Calculated properties

With the Bethe-Salpeter equation for an X-ray absorption spectrum (on r2SCAN's bands), we obtain for BF7S (P213) a Bethe–Salpeter S 1s photoabsorption cross section at the lowest-energy peak of 1.49 Mb.